Formula	Space group	Theory	Result
cesium potassium palladium chloride CsK3Pd2Cl8	Fmmm	DFT (PBEsol)	conventional cell volume 1708 Å³; number of formula units Z 4
niobium pentoxide	Pmmn	PBE+D3(BJ)	volume of the conventional unit cell 197.2 Å³; number of atoms in the cell 14
thallium copper mercury chloride Tl2CuHgCl5	Cmc21	r²SCAN+rVV10	unit cell volume (Z = 4) 926.6 Å³
cubic indium phosphide	F-43m	PET-MAD-S 1.6 (machine-learned potential)	volume of the unit cell 205.8 Å³; number of formula units Z 4